Simulation summary

[DFT-r2SCAN] cubic BaNiH3 [Pm-3m]: total magnetic moment = 0.00 μB per formula unit
[DFT-r2SCAN] orthorhombic Zn2AlSbN4 [Pmn2_1]: total magnetic moment = 0.00 μB per formula unit
[DFT-PBEsol] orthorhombic MnFePtNi5 [Pmm2] (remark: another spin order may be lower): total magnetic moment = 9.76 μB per formula unit
[r2SCAN+U] tetragonal BaMnTc2O6 [P4_2mc]: total magnetic moment = 0.00 μB per formula unit
[optPBE-vdW] orthorhombic V2ClI5 [Amm2] (remark: another spin order may be lower): total magnetic moment = 4.0 μB per formula unit
[DFT-r2SCAN] HfNbTi2O8 [Cmmm] (remark: another spin order may be lower): total magnetic moment = 0.99 μB per formula unit
[DFT (LDA)] NiAs-type chromium(II) telluride [P6_3/mmc] (remark: not the ground state): total magnetic moment = 0.00 μB per formula unit
[HSEsol] tetragonal K2Ag3InTe4 [P4_2/nnm]: total magnetic moment = 0.00 μB per formula unit
[DFT-r2SCAN] tetragonal La2Zr2O5Se2 [I4/mmm]: total magnetic moment = 0.00 μB per formula unit
[r2SCAN+U] hexagonal NiAuO2 [P6_3/mmc]: total magnetic moment = 1.13 μB per formula unit
[DFT-PBEsol] Cr4C3 [C2/m]: total magnetic moment = 0.00 μB per formula unit
[r2SCAN-L] trigonal RuCoPbO6 [P312]: total magnetic moment = 1.13 μB per formula unit